Q: What does DFT (PBE) give for monoclinic Ti3B8 (C2/m)?
A: The ρ is 4.21 g/cc, the energy above the convex hull of competing phases is 57 meV per atom, the cohesive energy of the solid is 6.80 eV/atom and the density of states at the Fermi energy is 0.11 per eV per atom.

Q: What does HSE06 with spin-orbit coupling give for rhombohedral CaBi2Se4 (R-3m)?
A: The calculated band-gap energy is 0.4 eV.